- wurtzite cadmium monosulfide, -2.25% [1$\bar{1}$00] uniaxial strain, lateral dimensions fixed: PET-OMAD-S (machine-learned potential) lowest optical phonon at the zone centre (negative if imaginary) 38.25 cm⁻¹